First-principles data

[r2SCAN with spin–orbit coupling] PbS2 [I4/mcm], holes (remark: The undoped crystal's own electrons and holes change the coefficient by 10 μV/K or more up to 10¹⁸ per cm³ at 300 K, up to 10¹⁹ at 600 K and up to 10¹⁹ at 900 K, and the second set's often at heavier doping and lower temperature too. Those values, of which some even have their sign reversed, hang on the gap, and on giving electrons and holes the same relaxation time. r2SCAN usually makes a gap too narrow. HSE06 gives these bands a gap of 0.25 eV): thermopower S with 1e+18 carriers/cm³ at room temperature = 15 uV/K, thermopower S with 1e+19 carriers/cm³ at room temperature = 100 uV/K, thermopower S with 1e+20 carriers/cm³ at room temperature = 25 uV/K
[r2SCAN with spin–orbit coupling] orthorhombic Ag₂BaGeSe₄ [I222], electron transport (remark: The undoped crystal's own electrons and holes change the coefficient by 10 μV/K or more up to 10¹⁸ per cm³ at 600 K and up to 10¹⁹ at 900 K, and the second set's often at heavier doping and lower temperature too. Those values hang on the gap, and on giving electrons and holes the same relaxation time. r2SCAN usually makes a gap too narrow. HSE06 gives these bands a gap of 0.93 eV): thermopower S with 1e+18 carriers/cm³ at room temperature = -396 uV/K, thermopower S with 1e+19 carriers/cm³ at room temperature = -209 uV/K, thermopower S with 1e+20 carriers/cm³ at room temperature = -80 uV/K, thermopower S with 1e+21 carriers/cm³ at room temperature = -39 uV/K
[HSE06 with spin–orbit coupling] rhombohedral Bi₂Se₄Sn [R3̄m], mobile holes (h⁺): thermopower S with 1e+18 carriers/cm³ at room temperature = 518 uV/K, thermopower S with 1e+19 carriers/cm³ at room temperature = 349 uV/K, thermopower S with 1e+20 carriers/cm³ at room temperature = 191 uV/K, thermopower S with 1e+21 carriers/cm³ at room temperature = 75 uV/K
[HSE06 with spin–orbit coupling] tetragonal As₄HgMgSi₂ [I4̄], electron transport: thermopower S with 1e+18 carriers/cm³ at room temperature = -234 uV/K, thermopower S with 1e+19 carriers/cm³ at room temperature = -103 uV/K, thermopower S with 1e+20 carriers/cm³ at room temperature = -56 uV/K
[HSE06 with spin–orbit coupling] paraelectric ISSb [Pnma], mobile holes (h⁺): thermopower S with 1e+18 carriers/cm³ at room temperature = 607 uV/K, thermopower S with 1e+19 carriers/cm³ at room temperature = 410 uV/K, thermopower S with 1e+20 carriers/cm³ at room temperature = 217 uV/K, thermopower S with 1e+21 carriers/cm³ at room temperature = 81 uV/K
[HSE06 with spin–orbit coupling] monoclinic LaO₁₂Sc₄Y₃ [Pm], electron transport: thermopower S with 1e+18 carriers/cm³ at room temperature = -638 uV/K, thermopower S with 1e+19 carriers/cm³ at room temperature = -440 uV/K, thermopower S with 1e+20 carriers/cm³ at room temperature = -245 uV/K, thermopower S with 1e+21 carriers/cm³ at room temperature = -85 uV/K
[HSE06 with spin–orbit coupling] monoclinic AsSb₃Sn₂Zn₂ [C2], mobile holes (h⁺): thermopower S with 1e+18 carriers/cm³ at room temperature = 318 uV/K, thermopower S with 1e+19 carriers/cm³ at room temperature = 158 uV/K, thermopower S with 1e+20 carriers/cm³ at room temperature = 69 uV/K
[HSE06 with spin–orbit coupling] orthorhombic Cs₂Li₁₄O₁₄Pb₃ [Immm], electron transport: thermopower S with 1e+18 carriers/cm³ at room temperature = -423 uV/K, thermopower S with 1e+19 carriers/cm³ at room temperature = -231 uV/K, thermopower S with 1e+20 carriers/cm³ at room temperature = -80 uV/K, thermopower S with 1e+21 carriers/cm³ at room temperature = -20 uV/K
[HSE06 with spin–orbit coupling] monoclinic Se₄TiZr [P2/m], electron transport: thermopower S with 1e+18 carriers/cm³ at room temperature = -453 uV/K, thermopower S with 1e+19 carriers/cm³ at room temperature = -299 uV/K, thermopower S with 1e+20 carriers/cm³ at room temperature = -158 uV/K, thermopower S with 1e+21 carriers/cm³ at room temperature = -68 uV/K
[r2SCAN with spin–orbit coupling] orthorhombic Ge₂W [Pnma], mobile holes (h⁺) (remark: The undoped crystal's own electrons and holes change the coefficient by 10 μV/K or more up to 10²¹ per cm³ at 300 K, up to 10²¹ at 600 K and up to 10²¹ at 900 K, and the second set's often at heavier doping and lower temperature too. Those values hang on the overlap, and on giving electrons and holes the same relaxation time. HSE06 gives these bands no gap): thermopower S with 1e+19 carriers/cm³ at room temperature = 8 uV/K, thermopower S with 1e+20 carriers/cm³ at room temperature = 9 uV/K, thermopower S with 1e+21 carriers/cm³ at room temperature = 15 uV/K
[r2SCAN with spin–orbit coupling] GaSiO3 [P-31m], electrons: thermopower S with 1e+18 carriers/cm³ at room temperature = -382 uV/K, thermopower S with 1e+19 carriers/cm³ at room temperature = -194 uV/K, thermopower S with 1e+20 carriers/cm³ at room temperature = -60 uV/K, thermopower S with 1e+21 carriers/cm³ at room temperature = -54 uV/K
[HSE06] hexagonal CsNdO₂ [P6₃/mmc], electron transport: thermopower S with 1e+18 carriers/cm³ at room temperature = -515 uV/K, thermopower S with 1e+19 carriers/cm³ at room temperature = -319 uV/K, thermopower S with 1e+20 carriers/cm³ at room temperature = -141 uV/K, thermopower S with 1e+21 carriers/cm³ at room temperature = -34 uV/K
[HSE06 with spin–orbit coupling] pyrite-type S₂Zn, electron transport: thermopower S with 1e+18 carriers/cm³ at room temperature = -586 uV/K, thermopower S with 1e+19 carriers/cm³ at room temperature = -388 uV/K, thermopower S with 1e+20 carriers/cm³ at room temperature = -200 uV/K, thermopower S with 1e+21 carriers/cm³ at room temperature = -66 uV/K
[r2SCAN with spin–orbit coupling] rhombohedral IrO₆Y₃ [R3̄], mobile holes (h⁺) (remark: The holes are so heavy that they may hop rather than move in bands, which the calculation assumes): thermopower S with 1e+18 carriers/cm³ at room temperature = 764 uV/K, thermopower S with 1e+19 carriers/cm³ at room temperature = 565 uV/K, thermopower S with 1e+20 carriers/cm³ at room temperature = 366 uV/K, thermopower S with 1e+21 carriers/cm³ at room temperature = 156 uV/K
[r2SCAN with spin–orbit coupling] cubic AlPtTa [F4̄3m], electron transport (remark: The undoped crystal's own electrons and holes change the coefficient by 10 μV/K or more up to 10¹⁹ per cm³ at 900 K, and the second set's often at heavier doping and lower temperature too. Those values hang on the gap, and on giving electrons and holes the same relaxation time. HSE06 gives these bands a gap of 1.12 eV): thermopower S with 1e+18 carriers/cm³ at room temperature = -415 uV/K, thermopower S with 1e+19 carriers/cm³ at room temperature = -224 uV/K, thermopower S with 1e+20 carriers/cm³ at room temperature = -78 uV/K, thermopower S with 1e+21 carriers/cm³ at room temperature = -23 uV/K
[r2SCAN with spin–orbit coupling] BaS2 [C2/c], electrons: thermopower S with 1e+18 carriers/cm³ at room temperature = -681 uV/K, thermopower S with 1e+19 carriers/cm³ at room temperature = -484 uV/K, thermopower S with 1e+20 carriers/cm³ at room temperature = -290 uV/K, thermopower S with 1e+21 carriers/cm³ at room temperature = -108 uV/K
[HSE06 with spin–orbit coupling] rhombohedral B₂S₄Sr [R3̄], electron transport: thermopower S with 1e+18 carriers/cm³ at room temperature = -670 uV/K, thermopower S with 1e+19 carriers/cm³ at room temperature = -472 uV/K, thermopower S with 1e+20 carriers/cm³ at room temperature = -276 uV/K, thermopower S with 1e+21 carriers/cm³ at room temperature = -100 uV/K
[HSE06 with spin–orbit coupling] cubic AlAs₈In₇ [F4̄3m], electron transport: thermopower S with 1e+18 carriers/cm³ at room temperature = -124 uV/K, thermopower S with 1e+19 carriers/cm³ at room temperature = -38 uV/K
[r2SCAN with spin–orbit coupling] monoclinic O₁₁SrTa₂V₂ [Cm], mobile holes (h⁺): thermopower S with 1e+18 carriers/cm³ at room temperature = 668 uV/K, thermopower S with 1e+19 carriers/cm³ at room temperature = 470 uV/K, thermopower S with 1e+20 carriers/cm³ at room temperature = 276 uV/K, thermopower S with 1e+21 carriers/cm³ at room temperature = 115 uV/K
[HSE06 with spin–orbit coupling] orthorhombic La₃O₈Re [Cmcm], electron transport: thermopower S with 1e+18 carriers/cm³ at room temperature = -670 uV/K, thermopower S with 1e+19 carriers/cm³ at room temperature = -472 uV/K, thermopower S with 1e+20 carriers/cm³ at room temperature = -275 uV/K, thermopower S with 1e+21 carriers/cm³ at room temperature = -90 uV/K
[r2SCAN with spin–orbit coupling] Ag2BO2F [Cmcm], holes: thermopower S with 1e+18 carriers/cm³ at room temperature = 682 uV/K, thermopower S with 1e+19 carriers/cm³ at room temperature = 483 uV/K, thermopower S with 1e+20 carriers/cm³ at room temperature = 285 uV/K, thermopower S with 1e+21 carriers/cm³ at room temperature = 95 uV/K
[HSE06 with spin–orbit coupling] rhombohedral F₆GaRh [R3̄], electron transport: thermopower S with 1e+18 carriers/cm³ at room temperature = -694 uV/K, thermopower S with 1e+19 carriers/cm³ at room temperature = -495 uV/K, thermopower S with 1e+20 carriers/cm³ at room temperature = -300 uV/K, thermopower S with 1e+21 carriers/cm³ at room temperature = -123 uV/K
[r2SCAN with spin–orbit coupling] rhombohedral N₂SrZr [R3̄m], mobile holes (h⁺) (remark: The undoped crystal's own electrons and holes change the coefficient by 10 μV/K or more up to 10¹⁸ per cm³ at 600 K and up to 10¹⁹ at 900 K, and the second set's often at heavier doping and lower temperature too. Those values, of which some even have their sign reversed, hang on the gap, and on giving electrons and holes the same relaxation time. r2SCAN usually makes a gap too narrow. HSE06 gives these bands a gap of 1.15 eV): thermopower S with 1e+18 carriers/cm³ at room temperature = 473 uV/K, thermopower S with 1e+19 carriers/cm³ at room temperature = 282 uV/K, thermopower S with 1e+20 carriers/cm³ at room temperature = 122 uV/K, thermopower S with 1e+21 carriers/cm³ at room temperature = 50 uV/K
[r2SCAN with spin–orbit coupling] triclinic Ga₃N₃OZn [P1], electron transport: thermopower S with 1e+18 carriers/cm³ at room temperature = -280 uV/K, thermopower S with 1e+19 carriers/cm³ at room temperature = -111 uV/K, thermopower S with 1e+20 carriers/cm³ at room temperature = -30 uV/K
[HSE06 with spin–orbit coupling] rhombohedral Cu₃NbSeTe₃ [R3m], electron transport: thermopower S with 1e+18 carriers/cm³ at room temperature = -602 uV/K, thermopower S with 1e+19 carriers/cm³ at room temperature = -405 uV/K, thermopower S with 1e+20 carriers/cm³ at room temperature = -213 uV/K, thermopower S with 1e+21 carriers/cm³ at room temperature = -65 uV/K
[HSE06 with spin–orbit coupling] orthorhombic Cd₃HgS₄ [Pmn2₁], electron transport: thermopower S with 1e+18 carriers/cm³ at room temperature = -256 uV/K, thermopower S with 1e+19 carriers/cm³ at room temperature = -95 uV/K, thermopower S with 1e+20 carriers/cm³ at room temperature = -25 uV/K
[r2SCAN with spin–orbit coupling] orthorhombic Ca2Si [Pnma], electrons (remark: The undoped crystal's own electrons and holes change the coefficient by 10 μV/K or more up to 10¹⁸ per cm³ at 600 K and up to 10¹⁹ at 900 K, and the second set's often at heavier doping and lower temperature too. Those values hang on the gap, and on giving electrons and holes the same relaxation time. r2SCAN usually makes a gap too narrow. HSE06 gives these bands a gap of 0.71 eV): thermopower S with 1e+18 carriers/cm³ at room temperature = -371 uV/K, thermopower S with 1e+19 carriers/cm³ at room temperature = -184 uV/K, thermopower S with 1e+20 carriers/cm³ at room temperature = -76 uV/K, thermopower S with 1e+21 carriers/cm³ at room temperature = -36 uV/K
[r2SCAN with spin–orbit coupling] rhombohedral InS₂Sc [R3m], mobile holes (h⁺) (remark: The undoped crystal's own electrons and holes change the coefficient by 10 μV/K or more up to 10¹⁸ per cm³ at 600 K and up to 10¹⁹ at 900 K, and the second set's often at heavier doping and lower temperature too. Those values hang on the gap, and on giving electrons and holes the same relaxation time. r2SCAN usually makes a gap too narrow. HSE06 gives these bands a gap of 0.88 eV): thermopower S with 1e+18 carriers/cm³ at room temperature = 388 uV/K, thermopower S with 1e+19 carriers/cm³ at room temperature = 199 uV/K, thermopower S with 1e+20 carriers/cm³ at room temperature = 60 uV/K
[r2SCAN with spin–orbit coupling] monoclinic AgO₅TiV [C2/c], electron transport: thermopower S with 1e+18 carriers/cm³ at room temperature = -522 uV/K, thermopower S with 1e+19 carriers/cm³ at room temperature = -327 uV/K, thermopower S with 1e+20 carriers/cm³ at room temperature = -160 uV/K, thermopower S with 1e+21 carriers/cm³ at room temperature = -60 uV/K
[HSE06 with spin–orbit coupling] Ni2In-type CaF₂, mobile holes (h⁺): thermopower S with 1e+18 carriers/cm³ at room temperature = 662 uV/K, thermopower S with 1e+19 carriers/cm³ at room temperature = 465 uV/K, thermopower S with 1e+20 carriers/cm³ at room temperature = 272 uV/K, thermopower S with 1e+21 carriers/cm³ at room temperature = 116 uV/K
[HSE06 with spin–orbit coupling] monoclinic HgMgS₂ [Cm], electron transport: thermopower S with 1e+18 carriers/cm³ at room temperature = -295 uV/K, thermopower S with 1e+19 carriers/cm³ at room temperature = -122 uV/K, thermopower S with 1e+20 carriers/cm³ at room temperature = -33 uV/K
[HSE06 with spin–orbit coupling] Ca3SeO6 [R-3], electrons: thermopower S with 1e+18 carriers/cm³ at room temperature = -450 uV/K, thermopower S with 1e+19 carriers/cm³ at room temperature = -257 uV/K, thermopower S with 1e+20 carriers/cm³ at room temperature = -96 uV/K, thermopower S with 1e+21 carriers/cm³ at room temperature = -26 uV/K